{"compound": "cubic CsNa2P", "space_group": "Fm-3m", "method": "HSEsol", "unit cell volume [Å³]": 420.8, "number of atoms in the cell": 16, "volume per atom [Å³]": 26.30}
{"compound": "hexagonal InBN2", "space_group": "P-6m2", "method": "rev-vdW-DF2", "unit cell volume [Å³]": 48.03, "number of formula units Z": 1}
{"compound": "orthorhombic MoGe", "space_group": "Cmcm", "method": "PET-OMat-S (machine-learned potential)", "unit cell volume (Z = 4) [Å³]": 125.4, "volume per atom [Å³]": 15.67}
{"compound": "tetragonal CaRuIrAs2", "space_group": "I-4m2", "method": "rev-vdW-DF2", "unit cell volume (Z = 2) [Å³]": 187.2, "volume per atom [Å³]": 18.72}
{"compound": "hexagonal LiCaP", "space_group": "P-6m2", "method": "PBEsol", "unit cell volume (Z = 1) [Å³]": 57.99}
{"compound": "hexagonal TaWMo2C4", "space_group": "P-6m2", "method": "PET-OMat-S (machine-learned potential)", "unit cell volume [Å³]": 99.12, "number of formula units Z": 1, "volume per atom [Å³]": 12.39}
{"compound": "cubic CsAu", "space_group": "F-43m", "method": "PBE", "unit cell volume (Z = 4) [Å³]": 561.5}
{"compound": "ZrW3Tc4", "space_group": "Im-3m", "method": "PBEsol", "unit cell volume (Z = 2) [Å³]": 245.6}